Computed values

* C$_{19}$H$_{16}$AuClN$_2$ [Cc]: r2SCAN+rVV10 electron density-of-states effective mass 4.9 m0, 300 K effective density of conduction-band states N$_C$ 2.7e+20 cm⁻³, energy distance from the lowest conduction band to the next 0.10 eV, effective mass of holes 7.7 m0, hole density-of-states effective mass 6.4 m0, 300 K effective density of valence-band states N$_V$ 4e+20 cm⁻³
* LaMg$_2$N$_4$Nb [Pmn2$_1$], Li-on-Mg substitution, Δμ at the growth limit of lowest defect ΔH$_f$: r2SCAN with HSE06 band edges (remark: further charges may be stable) formation energy in the +1 charge state with the Fermi level at the valence band maximum 2.06 eV, formation energy in the 0 charge state with the Fermi level at the valence band maximum 2.31 eV, formation energy in the -1 charge state with the Fermi level at the valence band maximum 2.69 eV
* BC$_3$V$_6$ [P2$_1$/m]: DFT (r2SCAN) E$_f$ -0.6 eV per atom
* AlH$_2$O$_4$V [C2/m]: r2SCAN+rVV10 net spin moment 0.0 Bohr magnetons per atom